Calculated properties

compound  space group  functional  result
radium carbonate (RaCO$_{3}$)  Pnma  r2SCAN meta-GGA  unit cell volume 331.4 Å³; number of formula units Z 4
tausonite (strontium titanate)  -  DFT (PBEsol)  cell volume 59.27 Å³; number of atoms in the cell 5; volume per atom 11.85 Å³
Rh$_{9}$TaZr$_{2}$  P$\bar{3}$m1  DFT (PBEsol)  cell volume V (Z = 1) 175.8 Å³
Zr$_{2}$Hf$_{6}$N  Fm$\bar{3}$m  MACE-MPA-0 (machine-learned potential)  unit-cell volume 729.9 Å³; number of atoms in the cell 36; volume per atom 20.27 Å³
GaCu$_{3}$N  Pm$\bar{3}$m  DFT-LDA  cell volume (Z = 1) 58.19 Å³; volume per atom 11.64 Å³
Sr4Ir4AlSnSi2  I4mm  MACE-MPA-0 (machine-learned potential)  unit cell volume (Z = 2) 590.9 Å³
Co$_{3}$O$_{5}$  P$\bar{1}$  r²SCAN+rVV10  cell volume (Z = 2) 137.8 Å³
Zn$_{3}$CuMg  R$\bar{3}$m  r2SCAN meta-GGA  conventional cell volume (hexagonal axes, Z = 18) 1336 Å³; volume per atom 14.84 Å³
magnesium thiocyanate (Mg(SCN)$_{2}$)  C2/m  r2SCAN meta-GGA  unit cell volume 257.6 Å³; number of atoms in the cell 14
ZrInNCl  P$\bar{3}$m1  r2SCAN meta-GGA  unit cell volume 181.7 Å³; number of formula units Z 2
Gd$_{4}$Sr$_{3}$O$_{9}$  R3  r2SCAN meta-GGA  cell volume (hexagonal axes) 803.0 Å³; number of atoms in the cell 48
Al$_{2}$InP$_{2}$As  Imm2  DFT (PBEsol)  cell volume (Z = 2) 272.7 Å³
In2ScAlO6  P4/mmm  MACE-MPA-0 (machine-learned potential)  unit cell volume (Z = 1) 120.1 Å³
Bi$_{2}$KRbCs$_{4}$  P$\bar{6}$2m  HSE06 hybrid DFT  unit cell volume 1319 Å³; number of formula units Z 3; volume per atom 54.95 Å³
In$_{3}$CoLa$_{8}$  P6$_{3}$mc  r2SCAN meta-GGA  conventional cell volume (Z = 2) 751.4 Å³
NiMo  P4/mmm  PET-OMat-S (machine-learned potential)  conventional cell volume (Z = 1) 26.24 Å³
Al$_{6}$VZr  P4/mmm  MACE-MPA-0 (machine-learned potential)  unit cell volume 127.0 Å³; number of formula units Z 1
Pt$_{3}$B$_{2}$  R$\bar{3}$c  r2SCAN meta-GGA  cell volume (hexagonal axes, 30 atoms) 367.8 Å³; volume per atom 12.26 Å³
TiCF7  P2  r²SCAN+U+rVV10  volume of the unit cell (72 atoms) 966.2 Å³
Al$_{2}$Cu$_{2}$YLi  Cmmm  r2SCAN meta-GGA  unit-cell volume 195.8 Å³; number of formula units Z 2
BeNi7C32O32  R3  r²SCAN+rVV10  cell volume V (hexagonal axes, Z = 3) 3411 Å³
SnGa$_{2}$AuSr  Imm2  DFT (PBEsol)  cell volume (Z = 2) 226.6 Å³; volume per atom 22.66 Å³
TcGa31Sb8As24  R3m  r²SCAN+rVV10  unit cell volume (hexagonal axes) 4589 Å³; number of atoms in the cell 192; volume per atom 23.90 Å³
4H-Au  P63/mmc  HSE06 hybrid DFT  unit cell volume 70.29 Å³; number of atoms in the cell 4
orthorhombic PdS2  Pbca  HSEsol  conventional cell volume 234.2 Å³; number of formula units Z 4
RbSeO$_{2}$F  P2$_{1}$/m  DFT (PBEsol)  unit cell volume 199.8 Å³; number of atoms in the cell 10
TaZr$_{3}$Ca$_{23}$KO$_{32}$  Cm  r²SCAN0  unit cell volume 1726 Å³; number of formula units Z 2
CdZrF6  Fm-3m  vdW-DF3-opt1  conventional cell volume 605.9 Å³; number of formula units Z 4; volume per atom 18.93 Å³
Cu$_{3}$AsTe$_{4}$  I$\bar{4}$2m  r²SCAN+rVV10  volume of the unit cell 417.1 Å³; number of atoms in the cell 16
FeRhO3  P63/mmc  r²SCAN+U  volume of the unit cell (10 atoms) 106.8 Å³
tetragonal yttrium niobate  -  r2SCAN meta-GGA  unit cell volume (24 atoms) 296.9 Å³; volume per atom 12.37 Å³
PtAu  P$\bar{6}$m2  r2SCAN meta-GGA  unit cell volume (2 atoms) 40.22 Å³